1. monoclinic ZnAsF₅ (C2/c), self-localized hole: r2SCAN polaron stabilization energy 1.50 eV, height of the level above the top of the valence band 3.67 eV, lattice deformation energy 2.17 eV, hopping activation energy E_a 0.57 eV